{"formula": "ordered Mg2Sn0.5Ge0.5", "sg": "R-3m, no. 166", "case": "free holes", "xc": "HSE06 + spin-orbit coupling", "peak thermoelectric power factor per relaxation time at 300 K for a thermopower magnitude of 100 μV/K or more [×10¹⁰ W/(m K² s)]": 4.6, "peak thermoelectric power factor per relaxation time at 600 K for a thermopower magnitude of 100 μV/K or more [×10¹⁰ W/(m K² s)]": 22, "peak thermoelectric power factor per relaxation time at 900 K for a thermopower magnitude of 100 μV/K or more [×10¹⁰ W/(m K² s)]": 45}
{"formula": "ordered In0.5Ga0.5O", "sg": "R-3m, no. 166", "case": "free holes", "xc": "HSE06 + spin-orbit coupling", "highest power factor normalised by the relaxation time at 300 K [×10¹⁰ W/(m K² s)]": 14, "highest power factor normalised by the relaxation time at 600 K [×10¹⁰ W/(m K² s)]": 19, "highest power factor normalised by the relaxation time at 900 K [×10¹⁰ W/(m K² s)]": 23}
{"formula": "kukharenkoite-(La) (Ba2La(CO3)3F)", "case": "free holes", "xc": "r2SCAN + spin-orbit coupling", "highest power factor normalised by the relaxation time at 300 K [×10¹⁰ W/(m K² s)]": 4.6, "highest power factor normalised by the relaxation time at 600 K [×10¹⁰ W/(m K² s)]": 8.0, "highest power factor normalised by the relaxation time at 900 K [×10¹⁰ W/(m K² s)]": 11}
{"formula": "ScAlO3", "sg": "P2_1/m, no. 11", "case": "free holes", "xc": "HSE06 + spin-orbit coupling", "highest power factor normalised by the relaxation time at 300 K [×10¹⁰ W/(m K² s)]": 27, "highest power factor normalised by the relaxation time at 600 K [×10¹⁰ W/(m K² s)]": 42, "highest power factor normalised by the relaxation time at 900 K [×10¹⁰ W/(m K² s)]": 46}
{"formula": "SrBiGaO5", "sg": "C2/c, no. 15", "case": "free holes", "xc": "r2SCAN + spin-orbit coupling", "highest power factor normalised by the relaxation time at 300 K [×10¹⁰ W/(m K² s)]": 15, "highest power factor normalised by the relaxation time at 600 K [×10¹⁰ W/(m K² s)]": 19, "highest power factor normalised by the relaxation time at 900 K [×10¹⁰ W/(m K² s)]": 19}
{"formula": "AlTa3(PO4)6", "sg": "R3", "case": "electrons", "xc": "r2SCAN + spin-orbit coupling", "remark": "The electrons are so heavy that they may hop rather than move in bands, which the calculation assumes", "highest power factor normalised by the relaxation time at 300 K [×10¹⁰ W/(m K² s)]": 3.7, "highest power factor normalised by the relaxation time at 600 K [×10¹⁰ W/(m K² s)]": 4.0, "highest power factor normalised by the relaxation time at 900 K [×10¹⁰ W/(m K² s)]": 3.7}
{"formula": "NaSmS2", "sg": "R-3m, no. 166", "case": "free holes", "xc": "DFT-HSE06", "highest power factor normalised by the relaxation time at 300 K [×10¹⁰ W/(m K² s)]": 20, "highest power factor normalised by the relaxation time at 600 K [×10¹⁰ W/(m K² s)]": 48, "highest power factor normalised by the relaxation time at 900 K [×10¹⁰ W/(m K² s)]": 73}
{"formula": "Sc4C3", "sg": "I-43d, no. 220", "case": "n-type conduction", "xc": "HSE06 + spin-orbit coupling", "highest power factor normalised by the relaxation time at 300 K [×10¹⁰ W/(m K² s)]": 9.4, "highest power factor normalised by the relaxation time at 600 K [×10¹⁰ W/(m K² s)]": 34, "highest power factor normalised by the relaxation time at 900 K [×10¹⁰ W/(m K² s)]": 60}